DFT results

When CaIr₂As₂ (P4/nmm) is calculated with r2SCAN, the Fermi-level DOS including spin-orbit effects is 0.35 per eV per atom.
When RhCo₃ (P6̄m2) is calculated with r²SCAN+rVV10, the magnetic moment is 1.49 μ_B/atom.
When F on S's site in BaPdS2 (Cmcm) (in the growth that favours it most) is calculated with r²SCAN+rVV10 with HSE06 band edges, the formation energy E_f of the defect with charge +1 for a Fermi level at the top of the valence band is 1.01 eV, the formation energy E_f of the defect with charge 0 for a Fermi level at the top of the valence band is 1.79 eV and the formation energy E_f of the defect with charge -1 for a Fermi level at the top of the valence band is 2.60 eV.
We ran r2SCAN on ordered Cs₀.₉₃₇₅Na₀.₀₆₂₅Au (Fm3̄m) and found that its D_calc is 7.08 g/cc, its formation energy ΔE_cp relative to the most competing phases is 28 meV atom⁻¹ and its cohesive energy of the solid is 2.40 eV per atom.